Simulation summary

Formula	Symmetry	Case	Functional	Result
In5NP3As	R3m	-	r²SCAN	mean atomic volume 24.1 Å³/atom
double perovskite Ba$_2$LuRuO$_6$	-	initially in the Fm-3m phase	rSCAN	magnetization M 0.30 μB/atom